According to GGA-PBE, tetragonal TlV2S2 in I4/mmm, no. 139 has a formation energy per atom of -0.65 eV/atom.

According to r²SCAN, hexagonal Os3LaSi2 in P6/mmm, no. 191 has a total magnetic moment per atom of 0.00 μB/atom.